Cu2Al2TeS3 (C2) | r2SCAN | quadrupole coupling size (Al) 1.30 MHz | highest NQR line (Al) 0.356 MHz | field gradient Vzz (Te) -16.8 ×10²¹ V/m² | field gradient's asymmetry (Te) 0.85
SiTe (Cmc21), electrons | r2SCAN+SOC (remark: The undoped crystal's own electrons and holes change the coefficient by 10 μV/K or more up to 10¹⁸ per cm³ at 600 K and up to 10¹⁹ at 900 K, and the second set's often at heavier doping and lower temperature too. Those values hang on the gap, and on giving electrons and holes the same relaxation time. r2SCAN usually makes a gap too narrow. HSE06 gives these bands a gap of 0.91 eV) | Seebeck coefficient at 900 K (doping 1e+18 per cm³) -206 μV/K | Seebeck coefficient at 900 K (doping 1e+19 per cm³) -326 μV/K | Seebeck coefficient at 900 K (doping 1e+20 per cm³) -184 μV/K | Seebeck coefficient at 900 K (doping 1e+21 per cm³) -90 μV/K
Sc4Se5S (C2/m), electrons | r2SCAN+SOC (remark: The undoped crystal's own electrons and holes change the coefficient by 10 μV/K or more up to 10²⁰ per cm³ at 300 K, up to 10²⁰ at 600 K and up to 10²⁰ at 900 K, and the second set's often at heavier doping and lower temperature too. Those values hang on the overlap, and on giving electrons and holes the same relaxation time. r2SCAN can close a real gap. HSE06 gives these bands a gap of 0.40 eV) | highest power factor over relaxation time (300 K) 3.5 ×10¹⁰ W/(m K² s) | highest power factor over relaxation time (600 K) 7.2 ×10¹⁰ W/(m K² s) | highest power factor over relaxation time (900 K) 10 ×10¹⁰ W/(m K² s)
HfZrO4 (Pc), Al on Hf's site next to Si on Hf's site, an ordered alloy | HSE06 (remark: the host may rearrange around Al_Hf–Si_Hf(+1)) | net spin moment (charge +1) 2 μB
Ba2ErCu4O8 (Cmmm) | r2SCAN | elastic constant (C11) 293 GPa | elastic constant (C12) 77.7 GPa | elastic constant (C13) 114 GPa | elastic constant (C22) 151 GPa | elastic constant (C23) 55.9 GPa | elastic constant (C33) 202 GPa
Na2ZnSiS4 (I-4), on the lattice of Na2ZnSiSe4 | DSH | computed smallest direct gap 4.821 eV
scandium palladium aluminum germanide Sc3PdAl3Ge2 (P-62m), (21-31) surface plane | r2SCAN+rVV10 | surface energy 1.57 J/m²
Ca2Au3 (Cmcm) | r2SCAN | interband ε2 (3 eV) 7.9 | interband ε2 (5 eV) 4.8
SrAs2O6 (P63/mcm), at 600 K | r2SCAN | lattice thermal conductivity within one 100 nm grain (a) 7.0 W/(m K) | lattice thermal conductivity within one 100 nm grain (b) 7.0 W/(m K) | lattice thermal conductivity within one 100 nm grain (c) 2.8 W/(m K)
Ba-Mg-Au compound Ba3MgAu4 (Cmcm) | r2SCAN | shear modulus 15 GPa | Young's modulus 39 GPa
AsSe2 (C2) | r2SCAN+SOC | undoped conductivity over relaxation time (600 K) 5.1e-05 ×10¹⁸ per Ω m s | undoped conductivity over relaxation time (900 K) 0.0055 ×10¹⁸ per Ω m s
hexagonal TlNiF3, at 300 K | r2SCAN+U | frequency below which heat is carried in 100 nm grains (50%) 43 cm-1 | frequency below which heat is carried in 100 nm grains (90%) 239 cm-1
titanium cobalt nickel silicide TiCoNiSi (F-43m) | r2SCAN (remark: With all its spins parallel, the crystal lies 52 meV per spin above this order in r2SCAN, which is far more than in the model. So its spins don't follow the model, and none of these values can be relied on) | mean field temperature 151 K
silver indium gallium oxide Ag2InGaO4 (P-3m1) | r2SCAN | electron density of states mass 0.33 m_e | effective density of conduction states at 300 K 4.8e+18 per cm³ | distance to the next conduction band 1.53 eV | hole mass 1.9 m_e | hole density of states mass 9.9 m_e | effective density of valence states at 300 K 7.8e+20 per cm³
LaInO3 (P63cm) | r2SCAN | highest polar longitudinal frequency 633 cm-1
Ag2ZnFeF7 (Imma) | r2SCAN+U | mean field temperature 143 K | Curie Weiss temperature -147 K | magnon bandwidth 15 meV | fastest magnon speed 8.2 km/s | slowest magnon speed 1.5 km/s
Mn3PtB4 (Pmmm) | r2SCAN | bulk modulus 193 GPa
F-43m InSb(110) on Fd-3m La2Zr2O7(110) | r2SCAN+rVV10 | work of separation 0.40 J/m² | shortest distance across 2.14 Å | interface dipole 1.15 eV
caesium selenocyanate (CsSeCN) (Pnma) | r2SCAN+rVV10 | elastic constant (C11) 23.5 GPa | elastic constant (C12) 7.8 GPa | elastic constant (C13) 16.8 GPa | elastic constant (C22) 29.3 GPa | elastic constant (C23) 6.7 GPa | elastic constant (C33) 32.3 GPa
Sr-Zn-In compound SrZn2In3 (C2/m) | r2SCAN | colour CIELAB (L*) 86 | colour CIELAB (a*) 0.00 | colour CIELAB (b*) 1 | colour CIELAB (C*) 1
tungsten chromium silicide W2Cr3Si (R-3m) | r2SCAN | permittivity at 633 nm (ε1) 3.9 | permittivity at 633 nm (ε2) 27
Ba2AlSbSe5 (Cmc21) | r2SCAN and r2SCAN+rVV10 | static dielectric constant 77.0
LaCoPdSi2 (I-4m2) | r2SCAN | states at the Fermi level 0.40 per eV per atom
Y3Ir2Si2 (Cmcm) | r2SCAN | bulk modulus 126 GPa
Ba2GeSe4 (P21/m), (0 0 1) surface plane, Ba termination above Se | r2SCAN+rVV10 | surface energy 0.47 J/m²
VCrRu2 (P4/mmm) | PBEsol | computed band gap 0.00 eV
lanthanum uranium plutonium nitride La2UPuN6 (P21/c) | r2SCAN shifted to the HSE06 gap | refractive index at 589 nm (nearly perpendicular to the ab plane) 3.26 | refractive index at 589 nm (along b) 3.31 | refractive index at 589 nm (at 6° from a) 3.51
tin niobium selenide SnNbSe2 (P-6m2) | r2SCAN (remark: metallic, and in good metals electrons carry most of the heat) | bulk over shear modulus 2.43 | longitudinal sound speed 3.94 km/s | transverse sound speed 2.03 km/s | mean sound speed 2.27 km/s | Debye temperature 236 K | minimum lattice thermal conductivity 0.54 W/(m K)
TlCuZrF7 (Cmcm) | r2SCAN+U | nearest neighbours (Cu–F) 1.95 Å | nearest neighbours (Zr–F) 2.03 Å | nearest neighbours (Tl–F) 2.82 Å
sodium strontium lead bromide Na2SrPbBr6 (R3) | HSE06+BSE | binding energy of the lowest direct exciton 0.897 eV | energy of the lowest bright exciton 4.005 eV | refractive index at 589 nm with excitons 2.109
melt-quenched amorphous Al0.3Mg0.28Si0.27Zr0.15O0.628N0.628 | r2SCAN (remark: a learned potential made the glass) | static dielectric constant 11.918
melt-quenched amorphous Si39Te61 | r2SCAN+rVV10 (remark: a learned potential made the glass) | electronic dielectric constant 8.99 | static dielectric constant 12.1